Calculations on Al₂TiS₄ (P4₁22, No. 91) with r²SCAN+rVV10 yield a unit-cell volume (Z = 4) of 509.6 Å³ and a volume per atom of 18.20 Å³.
Calculations on PdGaSb (F-43m) with r²SCAN yield a unit-cell volume (12 atoms) of 245.2 Å³.
With HSE, we obtain for ordered Cd₀.₂₅Zn₀.₇₅S (I4̄2m, No. 121) a unit-cell volume of 339.6 Å³ and a number of atoms in the cell of 16.
With r²SCAN, we obtain for La₄PtPd₃ (Pmm2, No. 25) a unit-cell volume (Z = 1) of 204.2 Å³.
Calculations on LaIrGe₂ (Cmcm, No. 63) with GGA-PBEsol yield a unit-cell volume of 325.7 Å³ and a number of formula units Z of 4.
Calculations on CaMgSe₂ (P4/mmm, No. 123) with optB88-vdW yield a unit-cell volume (Z = 1) of 95.63 Å³.
With r²SCAN+U, we obtain for KCo₂O₄ (I4̄, No. 82) a unit-cell volume (14 atoms) of 238.1 Å³ and a volume per atom of 17.01 Å³.
With r²SCAN, we obtain for PbGeS₂ (R3̄m, No. 166) a unit-cell volume (hexagonal axes) of 276.7 Å³ and a number of atoms in the cell of 12.
With PBEsol+D3, we obtain for MgZnO₂ (P3m1, No. 156) a unit-cell volume of 47.09 Å³ and a number of formula units Z of 1.
Calculations on beta-diniobium nitride with GGA-PBE yield a unit-cell volume of 122.0 Å³ and a number of formula units Z of 3.
With r²SCAN+rVV10, we obtain for BaSb2 (P6/mmm) a unit-cell volume (3 atoms) of 107.9 Å³.
Calculations on SbO₂(OH) (P2₁/c, No. 14) with r²SCAN yield a unit-cell volume of 219.4 Å³ and a number of formula units Z of 4.
Calculations on Ca₂CoH₅ (I4mm, No. 107) with r²SCAN yield a unit-cell volume of 171.4 Å³ and a number of formula units Z of 2.
With r²SCAN, we obtain for AcAgHg₂F₈ (I4̄m2, No. 119) a unit-cell volume of 372.0 Å³ and a number of atoms in the cell of 24.
With LDA, we obtain for B₂AsP (Cm, No. 8) a unit-cell volume of 197.1 Å³ and a number of atoms in the cell of 16.
Calculations on ordered Mg₀.₅Cd₀.₅ScV (Cmmm, No. 65) with PET-OMat-S (machine-learned potential) yield a unit-cell volume (12 atoms) of 237.3 Å³.
Calculations on Ga4Sb3As7 (R3) with GGA-PBEsol yield a unit-cell volume (hexagonal axes) of 1075 Å³, a number of atoms in the cell of 42 and a volume per atom of 25.59 Å³.
With HSE, we obtain for Cd7Sn3 (C2/m) a unit-cell volume of 481.1 Å³ and a number of atoms in the cell of 20.
With PET-MAD-S 1.6 (machine-learned potential), we obtain for KLaPbF₆ (P3, No. 143) a unit-cell volume of 139.9 Å³ and a number of atoms in the cell of 9.
Calculations on Ca₃Mg₃N₄ (C2, No. 5) with MACE-MPA-0+D3(BJ) (machine-learned potential) yield a unit-cell volume of 292.4 Å³ and a number of formula units Z of 2.
Calculations on tungsten digermanide (Pnma, No. 62) with r²SCAN yield a unit-cell volume (12 atoms) of 188.8 Å³.
Calculations on La2SnS5 (Pbam) with r²SCAN+rVV10 yield a unit-cell volume of 359.5 Å³, a number of formula units Z of 2 and a volume per atom of 22.47 Å³.
Calculations on Pb₂Zr₂P₃Cl₃ (P6̄m2, No. 187) with GGA-PBE yield a unit-cell volume of 230.8 Å³ and a number of atoms in the cell of 10.
With MACE-MPA-0+D3(BJ) (machine-learned potential), we obtain for carbon diselenide (P4₂/mnm, No. 136) a unit-cell volume (6 atoms) of 175.8 Å³.
Calculations on cubic perovskite potassium nickel trifluoride with LDA+U (remark: not the ground state) yield a unit-cell volume of 58.77 Å³ and a number of formula units Z of 1.
Calculations on LuSc₂ZnN (P4/mmm, No. 123) with MACE-MPA-0 (machine-learned potential) yield a unit-cell volume of 89.48 Å³ and a number of atoms in the cell of 5.
Calculations on Ru3As10P2 (P-1) with GGA-PBEsol yield a unit-cell volume (Z = 1) of 272.3 Å³.
Calculations on Re3MoTe8 (Pm) with PBE+D3(BJ) yield a unit-cell volume (Z = 1) of 291.9 Å³ and a volume per atom of 24.33 Å³.
Calculations on InAg2Sb (P-6m2) with optB88-vdW yield a unit-cell volume (Z = 1) of 98.24 Å³.
With GGA-PBEsol, we obtain for WZn2Ga (P4/mmm) a unit-cell volume (Z = 1) of 56.48 Å³.
Calculations on B1 magnesium sulphide with PET-MAD-S 1.6 (machine-learned potential) yield a unit-cell volume (Z = 4) of 141.2 Å³ and a volume per atom of 17.65 Å³.
With LDA, we obtain for Hf₆InGaN (F4̄3m, No. 216) a unit-cell volume of 646.5 Å³ and a number of formula units Z of 4.